First-principles data

Crystal	Symmetry	System	Theory	Remark	Result
Al<sub>40</sub>O<sub>60</sub> glass	-	Co<sub>Al</sub>	DFT-HSE06	this method failed its lab check; a learned potential made the glass; often metastable	standard deviation of the (-1/-2) trap level above E<sub>V</sub> among sites 0.22 eV
ZnInAlTiN<sub>4</sub>	#7	Ni<sub>Ti</sub>	the study of a defect (r2SCAN, against HSE06's band edges)	-	defect formation energy E<sub>f</sub> (E<sub>F</sub> at midgap, most favorable chemical potentials) 3.17 eV
Ba<sub>5</sub>Zn<sub>2</sub>(BO<sub>3</sub>)<sub>4</sub>F<sub>2</sub>	#15	n-type conduction	r2SCAN + spin-orbit coupling	-	absolute Seebeck coefficient S(T = 300 K) at doping level N = 1e+18 cm⁻³ -427 uV/K; absolute Seebeck coefficient S(T = 300 K) at doping level N = 1e+19 cm⁻³ -235 uV/K; absolute Seebeck coefficient S(T = 300 K) at doping level N = 1e+20 cm⁻³ -82 uV/K
MgV(CO<sub>3</sub>)<sub>2</sub>	#148	-	r2SCAN+U	-	second-order elastic constant C<sub>15</sub> -7.7 GPa